{"compound": "tetragonal RhIrAl2", "space_group": "P4/mmm, No. 123", "system": "using the RhNiAl2 cell parameters", "method": "r²SCAN", "resistivity at 300 K [μΩ cm]": 4.9}
{"compound": "cubic KNa2Sb", "space_group": "Fm-3m, No. 225", "system": "under an applied pressure of 3 GPa", "method": "PBEsol", "lowest optical phonon at the zone centre (negative if imaginary) [cm⁻¹]": 116.2, "mean lattice thermal conductivity at 300 K [W/(m K)]": 2.853, "mean lattice thermal conductivity at 300 K with a single isotope of each element [W/(m K)]": 2.860}
{"compound": "chalcopyrite ZnSnAs2", "space_group": "I-42d", "method": "PET-OMAD-S (machine-learned potential)", "shear modulus (Hill average) [GPa]": 29.08, "Young's modulus (Hill average) [GPa]": 74.78, "elastic constant C11 [GPa]": 82.15, "elastic constant C12 [GPa]": 45.30, "elastic constant C13 [GPa]": 45.85, "elastic constant C33 [GPa]": 85.36, "expt.": "Young's modulus = 97.7 GPa"}
{"compound": "rhombohedral C", "space_group": "R-3, No. 148", "method": "PBE", "calculated band gap [eV]": 3.49, "expt.": "C (diamond, Fd-3m): band gap = 5.33 eV (298 K)"}
{"compound": "cubic LaAu2Cd", "space_group": "Fm-3m, No. 225", "method": "PBE", "formation energy [eV per atom]": -0.67}
{"compound": "hexagonal CeNiGa", "space_group": "P-62m, No. 189", "method": "PBEsol", "density [g/cm³]": 8.52, "states at Fermi level [per eV per atom]": 0.75}
{"compound": "LiOH·H2O", "space_group": "C2/m", "method": "r²SCAN+rVV10", "net magnetic moment [μB per atom]": 0.00}
{"compound": "orthorhombic SrNiPt2Al2", "space_group": "Cmmm, No. 65", "method": "r²SCAN", "net magnetic moment [μB per atom]": 0.00}
{"compound": "Na2MnOF4", "space_group": "Immm", "method": "r²SCAN+U", "formation energy [eV per atom]": -2.60}
{"compound": "orthorhombic CoMn2TaO6", "space_group": "Ibca, No. 73", "method": "r²SCAN", "largest atomic moment [μB]": 4.02}
{"compound": "LiBe3AlS5", "space_group": "P21", "method": "r²SCAN, of the electrons alone", "refractive index": 2.152, "birefringence": 0.020}
{"compound": "orthorhombic PrFe2SiC", "space_group": "Cmcm, No. 63", "method": "PBE", "volume [Å³ per atom]": 14.2}
{"compound": "monoclinic AlBS3", "space_group": "Cc, No. 9", "method": "HSE06", "calculated band gap [eV]": 3.15}
{"compound": "tetragonal RhVO4", "space_group": "I4_1md, No. 109", "method": "HSE06", "calculated band gap [eV]": 1.34}
{"compound": "orthorhombic Mg3Ni2Sb", "space_group": "Fmm2, No. 42", "method": "PBE", "density [g/cm³]": 4.94, "energy above competing phases [meV/atom]": 55, "cohesive energy [eV/atom]": 3.02, "states at Fermi level [per eV per atom]": 0.55}
{"compound": "MgHf", "space_group": "P4/nmm", "method": "r²SCAN", "volume [Å³ per atom]": 22.5}
{"compound": "trigonal ordered InTe0.5Se0.5", "space_group": "P3m1, No. 156", "system": "2D sheet, 3-layer", "method": "r²SCAN+D3(BJ)", "cleavage energy [J/m²]": 0.25}
{"compound": "cubic Ca2ZnH6", "space_group": "Fm-3m, No. 225", "system": "gap: HSE06, wavelength: 589, thickness: 500", "method": "an independent-particle absorption spectrum (r²SCAN, shifted to HSE06's gap)", "calculated height of the onset of absorption above the band gap [eV]": 0.86, "spread of the onset of absorption between polarisations [eV]": 0.00, "absorption coefficient at 589 nm [per μm]": 0.00, "limiting solar efficiency of a film 500 nm thick [%]": 7.6, "refractive index at 589 nm": 2.50, "birefringence at 589 nm": 0.000}
{"compound": "tetragonal ordered Hg0.75Cd0.25Se", "space_group": "I-42m, No. 121", "method": "HSE06", "calculated least direct gap [eV]": 0.23}
{"compound": "rock-salt ScN", "space_group": "Fm-3m, No. 225", "system": "(001) slab, t_film = 13.4 Å", "method": "PBEsol", "mean distance to the nearest neighbour [Å]": 2.195, "distance between the film's outermost nuclei [Å]": 11.08, "shortest distance between two atoms [Å]": 2.165}
{"compound": "tetragonal Tl2CdGeTe4", "space_group": "I-42m, No. 121", "method": "r²SCAN+rVV10", "calculated band gap [eV]": 0.46}
{"compound": "tetragonal Ho5In3", "space_group": "I422, No. 97", "method": "r²SCAN", "remark": "4f moments left out", "largest atomic moment [μB]": 0.39, "magnetisation [T]": 0.05, "size of the spin polarisation at Fermi level [%]": 5}
{"compound": "cubic TaNb2", "space_group": "Fd-3m, No. 227", "method": "PBEsol", "bulk modulus [GPa]": 194}
{"compound": "trigonal TiSn2S4Se2", "space_group": "P3m1, No. 156", "system": "+6.75% [1-100]/[0001] shear strain", "method": "r²SCAN+D3(BJ)", "energy relative to the unstrained cell [meV/atom]": 3.757, "shear stress [GPa]": 0.825}